Simulation summary

## MgHfZnIn [Pmmm]
r2SCAN meta-GGA results
density of states at the Fermi level with spin-orbit coupling: 0.32 per eV per atom

## NbCu3Po4 [P-43m]
r2SCAN+rVV10 results
E_form: -0.08 eV atom⁻¹

## Mn₂Ni₉Ge [P4/mmm]
r2SCAN meta-GGA results
energy width ΔE of the hyperbolic window: 0.00 eV
mean interband ε″ (800–2500 nm): 36

## B8 magnesium telluride, +3% shear strain between [1-100] and [11-20]
DFT-LDA results
min. optical phonon freq. at Γ (imag. as negative): 95.29 cm^-1
mean high-frequency relative permittivity: 9.113
long-wavelength index of refraction (isotropic average): 3.019

## Ca2RhIrN2 [Pmmm]
HSE06 hybrid DFT results
calculated bandgap energy: 0.00 eV

## LaScO₃/KₓNa₁₋ₓTaO₃ (x = 0.5) heterojunction on a (001) LaScO₃ substrate
a dielectric-dependent hybrid + spin-orbit coupling results
VBO (first layer relative to the second layer): -0.038 eV
calculated band gap of the first layer: 6.168 eV
calculated band gap of the second layer: 3.724 eV

## HfTi₃Al₃ [P6₃/m]
r2SCAN meta-GGA results
principal EFG component Vzz at the Hf site: 16.4 ×10²¹ V/m²
Hf quadrupolar asymmetry parameter ηQ: 0.00
abs(CQ) for Hf: 1333 MHz
highest pure quadrupole resonance frequency of hafnium: 286 MHz
principal EFG component Vzz at the Ti site: -2.48 ×10²¹ V/m²
Ti quadrupolar asymmetry parameter ηQ: 0.04

## InN (101̄0) [P6₃mc]/BAs (111)B [F4̄3m] heterostructure
r2SCAN+rVV10 with HSE06 band edges results
VBO (film relative to the substrate): -1.36 eV
CBO (film relative to the substrate): -2.43 eV